orthorhombic BH6N was studied in r2SCAN+rVV10, where its total magnetic moment equals 0.00 μB/formula unit.

Within OFR2, rock-salt CrN (remark: in its own antiferromagnetic order) is found to have a total magnetic moment of 0.00 μB/formula unit.

Within r²SCAN, orthorhombic CrCs2F10V (space group #26) is found to have a total magnetic moment of 0.00 μB/formula unit.

FeNdO3 perovskite was studied in B3LYP (remark: in its own antiferromagnetic order; 4f moments left out), where its total magnetic moment equals 0.00 μB/formula unit.

Within r²SCAN, TaFe2B4 (space group Immm) (remark: other calculations of this phase find no net moment) is found to have a total magnetic moment of 2.45 μB/formula unit.

L10 FePt (space group #123) was studied in r²SCAN, where its total magnetic moment equals 3.53 μB/formula unit.

orthorhombic FeSi3 (space group #63) was studied in r²SCAN, where its total magnetic moment equals 0.00 μB/formula unit.

tetragonal NbO6RuSr2 (space group #87) was studied in vdW-DF, where its total magnetic moment equals 1.0 μB/formula unit.

hexagonal CdS (space group #180) was studied in HSE06+D3, where its total magnetic moment equals 0.00 μB/formula unit.

Within TASK, tetragonal Al2AuCo2IrMn2 (space group #115) (remark: another spin order may be lower) is found to have a total magnetic moment of 10.19 μB/formula unit.

Within r²SCAN, orthorhombic KO3SrV (space group #64) is found to have a total magnetic moment of 0.00 μB/formula unit.

triclinic Bi11O36SbSc12 (space group #1) was studied in r²SCAN, where its total magnetic moment equals 0.00 μB/formula unit.